Simulation summary

[r2SCAN] Gd2Mn3Sb4S12 [#2]: convex hull distance ΔE_hull = 14 meV per atom, cohesive energy = 4.03 eV atom⁻¹, density ρ = 4.87 g/cm3, SOC-corrected formation energy = -1.006 eV atom⁻¹
[r2SCAN+rVV10] Ba2TiS4 [#14]: convex hull distance ΔE_hull = 13 meV per atom, cohesive energy = 5.22 eV atom⁻¹, density ρ = 3.89 g/cm3
[r2SCAN+rVV10] Tl2AcBiS4 [#10]: convex hull distance ΔE_hull = 41 meV per atom, cohesive energy = 4.02 eV atom⁻¹, density ρ = 7.01 g/cm3, SOC-corrected formation energy = -1.016 eV atom⁻¹
[r2SCAN+rVV10] BaHgSnSe4 [Ama2]: convex hull distance ΔE_hull = 0.0 meV per atom, cohesive energy = 3.45 eV atom⁻¹, density ρ = 5.85 g/cm3, SOC-corrected formation energy = -0.988 eV atom⁻¹ [experiment: BaHgSnSe4 (orthorhombic): density = 5.918 g/cm³ (calculated from X-ray cell)]
[r2SCAN+U] Li2GaMoF8 [#65]: convex hull distance ΔE_hull = 23 meV per atom, density ρ = 4.10 g/cm3
[r2SCAN+rVV10] Cd(NH3)2Cl2 [#12]: convex hull distance ΔE_hull = 0.0 meV per atom, cohesive energy = 3.24 eV atom⁻¹, density ρ = 2.77 g/cm3
[r2SCAN+rVV10] KYTe2 [#166]: convex hull distance ΔE_hull = 0.0 meV per atom, cohesive energy = 4.23 eV atom⁻¹, density ρ = 4.55 g/cm3, SOC-corrected formation energy = -1.658 eV atom⁻¹
[r2SCAN] K2CeW3O12 [#166]: convex hull distance ΔE_hull = 84 meV per atom, cohesive energy = 6.05 eV atom⁻¹, density ρ = 5.39 g/cm3, SOC-corrected formation energy = -2.510 eV atom⁻¹
[r2SCAN] Ag2PtF8 [#12]: convex hull distance ΔE_hull = 42 meV per atom, cohesive energy = 3.07 eV atom⁻¹, density ρ = 6.19 g/cm3, SOC-corrected formation energy = -1.411 eV atom⁻¹
[r2SCAN+rVV10] SrIn2P2 [#194]: convex hull distance ΔE_hull = 0.0 meV per atom, cohesive energy = 3.65 eV atom⁻¹, density ρ = 4.83 g/cm3
[r2SCAN+rVV10] C9H3BCl4F2N2 [#2]: convex hull distance ΔE_hull = 209 meV per atom, cohesive energy = 5.19 eV atom⁻¹, density ρ = 1.96 g/cm3
[r2SCAN+U] Li4MnF7 [#2]: convex hull distance ΔE_hull = 26 meV per atom, density ρ = 3.09 g/cm3
[r2SCAN+U] Sr2CdNpO6 [P21/c]: convex hull distance ΔE_hull = 0.0 meV per atom, density ρ = 6.95 g/cm3
[r2SCAN+rVV10] SrAgTeBr [#166]: convex hull distance ΔE_hull = 37 meV per atom, cohesive energy = 3.69 eV atom⁻¹, density ρ = 5.36 g/cm3, SOC-corrected formation energy = -1.406 eV atom⁻¹
[r2SCAN] Ba2TaVS6 [#12]: convex hull distance ΔE_hull = 25 meV per atom, cohesive energy = 5.16 eV atom⁻¹, density ρ = 5.02 g/cm3, SOC-corrected formation energy = -1.717 eV atom⁻¹
[r2SCAN] Cu2ZnTiS4 [#121]: convex hull distance ΔE_hull = 37 meV per atom, cohesive energy = 4.12 eV atom⁻¹, density ρ = 4.06 g/cm3
[r2SCAN+rVV10] RbNaSrCl4 [#11]: convex hull distance ΔE_hull = 100 meV per atom, cohesive energy = 3.74 eV atom⁻¹, density ρ = 2.63 g/cm3
[r2SCAN+rVV10] NaPbLaBr6 [P-31c]: convex hull distance ΔE_hull = 68 meV per atom, cohesive energy = 3.64 eV atom⁻¹, density ρ = 4.55 g/cm3, SOC-corrected formation energy = -1.672 eV atom⁻¹
[r2SCAN+U] NaScPuCl6 [#163]: convex hull distance ΔE_hull = 29 meV per atom, density ρ = 3.54 g/cm3
[r2SCAN+rVV10] In3BrCl5 [#65]: convex hull distance ΔE_hull = 77 meV per atom, cohesive energy = 2.95 eV atom⁻¹, density ρ = 3.59 g/cm3
[r2SCAN+rVV10] orthorhombic V2O5 [#59]: convex hull distance ΔE_hull = 13 meV per atom, cohesive energy = 5.94 eV atom⁻¹, density ρ = 3.50 g/cm3 [experiment: cohesive energy = 5.56 eV per atom, density = 3.35 g/cm³ (orthorhombic, theoretical density)]
[r2SCAN+rVV10] Li5InBr8 [#216]: convex hull distance ΔE_hull = 47 meV per atom, cohesive energy = 3.10 eV atom⁻¹, density ρ = 3.77 g/cm3
[r2SCAN+U] Sr3Y2BiCu3FeO12 [Amm2]: convex hull distance ΔE_hull = 44 meV per atom, density ρ = 6.30 g/cm3, SOC-corrected formation energy = -2.295 eV atom⁻¹
[r2SCAN+rVV10] BaSrZnS3 [#62]: convex hull distance ΔE_hull = 28 meV per atom, cohesive energy = 4.47 eV atom⁻¹, density ρ = 4.27 g/cm3